Simulation summary

| Compound | Symmetry | Method | Result |
|---|---|---|---|
| tetragonal LiNaAlGaS4 | I-4 | TM | unit-cell volume 335.3 Å³; number of formula units Z 2 |
| Ta5W | C2/m | optPBE-vdW | conventional cell volume 215.7 Å³; number of formula units Z 2; volume per atom 17.97 Å³ |
| CdMnS2 | C2/m | GGA-PBE | conventional cell volume 153.6 Å³; number of formula units Z 2 |
| hexagonal AlB2As3 | P-6m2 | PBE+D3(BJ) | conventional cell volume 210.6 Å³; number of formula units Z 2 |
| Nb2Zn | I4/mmm | MS2 | volume of the unit cell (Z = 2) 98.89 Å³ |
| orthorhombic BeB2C2 | Pmmn | r²SCAN | unit cell volume (Z = 4) 155.6 Å³ |
| Hf2SnC MAX phase | - | vdW-DF-cx | unit cell volume 136.3 Å³; number of atoms in the cell 8 |
| tetragonal SrRhAuGa2 | P4/nmm | PET-MAD-S 1.6 (machine-learned potential) | unit cell volume (10 atoms) 201.8 Å³ |
| orthorhombic CaNiOS | Cmc2_1 | r²SCAN | conventional cell volume (16 atoms) 251.0 Å³ |
| BiSbOSe2 | Cmc21 | SevenNet-l3i5 (machine-learned potential) | unit cell volume 480.6 Å³; number of formula units Z 4 |
| BeMgCd2Te3Se | Cm | GGA-PBEsol | unit cell volume (Z = 2) 462.2 Å³ |
| Ba2B3S6Br | P-1 | HSE | volume of the unit cell 636.0 Å³; number of formula units Z 2 |
| C15 LaAl2 | - | r²SCAN+SOC | cell volume V (Z = 8) 537.6 Å³ |
| Fr2Se3 | Cmc21 | GGA-PBEsol | volume of the conventional unit cell 751.6 Å³; number of formula units Z 4; volume per atom 37.58 Å³ |
| CsKSr2Cl6 | R3 | r²SCAN+rVV10 | unit cell volume (hexagonal axes) 1016 Å³; number of atoms in the cell 30 |
| monoclinic Ca3Ge2As4 | P2_1/c | r²SCAN | unit cell volume (36 atoms) 886.0 Å³; volume per atom 24.61 Å³ |